r2SCAN+rVV10 gives Ag₂FO₄S (C2, No. 5) a PDOS(EF) of silver 4d orbitals per eV per atom of Ag of 1.34, a PDOS(EF) of sulfur 3p orbitals per eV per atom of S of 0.016, a PDOS(EF) of oxygen 2p orbitals per eV per atom of O of 0.36 and a PDOS(EF) of fluorine 2p orbitals per eV per atom of F of 0.69.
PBE0-1/3 gives C₃Sn₂Zr (Imm2, No. 44) a calculated lowest direct bandgap of 3.145 eV.
DFT (r2SCAN) predicts that ZrTiGa6 (P4/mmm) has a maximum ρλ over the transport axes of 9.51 ×10⁻¹⁶ Ω m².
hybrid DFT (HSE06) predicts that AgLu₂Sn (Fm3̄m, No. 225) (in the Y₂AgSn lattice) has a DOS near EF (about ±0.2 eV) of 0.675 states/eV per atom and a mean Fermi velocity ⟨vF⟩ of 5.035 10⁵ m/s.
r2SCAN + SOC gives antiperovskite BiMg₃N (remark: The undoped crystal's own electrons and holes change the coefficient by 10 μV/K or more up to 10¹⁸ per cm³ at 900 K, and the second set's often at heavier doping and lower temperature too. Those values hang on the gap, and on giving electrons and holes the same relaxation time. r2SCAN usually makes a gap too narrow. HSE06 gives these bands a gap of 0.80 eV) an intrinsic electrical conductivity divided by the relaxation time at 600 K of 0.0056 ×10¹⁸ per Ω m s and an intrinsic electrical conductivity divided by the relaxation time at 900 K of 0.099 ×10¹⁸ per Ω m s.
PBEsol+DMFT predicts that Rh2Pd3 (R-3m) has a largest local d moment surviving at long times in the paramagnet of 0.204 Bohr magnetons, an instantaneous d-shell moment (maximum over sites) of 1.352 Bohr magnetons and a quasiparticle mass enhancement factor m*/mb of 1.235.
DFT (r2SCAN) gives CLa₂NiZn (P4/mmm, No. 123) an energy width ΔE of the hyperbolic window of 0.00 eV and an absorptive part ε2 of the interband dielectric function averaged from 800 to 2500 nm of 33.
DFT (r2SCAN) predicts that CrGeNb (Pnma, No. 62) has a ΔHf of -0.33 eV/atom.